Simulation summary

Crystal	Symmetry	Theory	Average volume per atom [Å3/atom]
ordered BaMg0.5Zn0.5S2	#8	r2SCAN+rVV10	25